Calculated properties

Al$_{18}$BiMn$_8$Ni$_9$(110) (C2/m)
functional: DFT-r2SCAN
surface formation energy: 1.36 J/m²

ordered HgSe$_{0.5}$Te$_{0.5}$(110) (Pmn2$_1$), 12.0 Å film
functional: LAK
remark: doubtful: it includes the strain energy of another functional's geometry
surface formation energy: 0.16 J/m²